First-principles data

CeCsF5 in Immm by r2SCAN → energy separation between the two highest valence bands 0.09 eV
Ru2TiAl in P4/mmm, 99Ru Mössbauer spectrum by r2SCAN → Ru isomer shift δ (vs. Ru metal) -0.20 mm/s, Mössbauer quadrupole coupling of ruthenium -0.17 mm/s, V_zz at the Ru nucleus -2.21 ×10²¹ V/m², η_Q(Ru) 0.00
Nb5Se4(110) on top of Al(111), lattice match 4 by r²SCAN+rVV10 → interfacial work of separation 1.14 J/m^2, shortest nearest-neighbour distance across the interface 2.59 Å, work function difference (Nb5Se4 minus Al) -0.347 eV
Ni2RhTi2 in P4/mbm by r2SCAN → computed band-gap energy 0.0 eV
Cu3NiSe4 in I-42m by r2SCAN → volume dependence of the magnetic moment, ∂ln m/∂ln V 3.06, bulk modulus (K) 75.3 GPa
Mg2Sr in Fd-3m by r2SCAN → unscreened intraband plasma energy 4.45 eV, energy of the lowest-lying plasmon 9.56 eV, plasmonic quality factor −ε_1/ε_2 at 633 nm 2.1, total solar absorptance of an opaque surface 23 %, luminous transmittance T_lum for a 10 nm thin film 53 %, interband ε_2 averaged over 800–2500 nm 36
LiMnVF6 in P42nm, at 300 K by r²SCAN+U → lattice component of thermal conductivity (κ_l) 2.4 W m⁻¹ K⁻¹, κ_L (isotopically pure) 2.4 W m⁻¹ K⁻¹, polycrystalline lattice thermal conductivity (100 nm grain size) 2.2 W m⁻¹ K⁻¹, lattice thermal diffusivity 0.81 mm²/s, C_V/V 3.00 MJ/(m³ K), anharmonic phonon linewidth as a percentage of phonon frequency (weighted by heat capacity) 6.4
AlBaGaO4 in C2 by r2SCAN → maximum polar-mode LO frequency ω_LO 893 cm^-1